Computed values

Q: What does r2SCAN + spin-orbit coupling give for Ge$_{3}$SSe$_{2}$ [No. 12] (remark: The undoped crystal's own electrons and holes change the coefficient by 10 μV/K or more up to 10¹⁸ per cm³ at 300 K, up to 10¹⁹ at 600 K and up to 10¹⁹ at 900 K, and the second set's often at heavier doping and lower temperature too. Those values hang on the overlap, and on giving electrons and holes the same relaxation time. r2SCAN can close a real gap. HSE06 gives these bands a gap of 0.15 eV)?
A: The undoped σ/τ along the least conducting axis at 300 K is 0.80 ×10¹⁸ per Ω m s, the undoped σ/τ along the least conducting axis at 600 K is 2.9 ×10¹⁸ per Ω m s and the undoped σ/τ along the least conducting axis at 900 K is 6.5 ×10¹⁸ per Ω m s.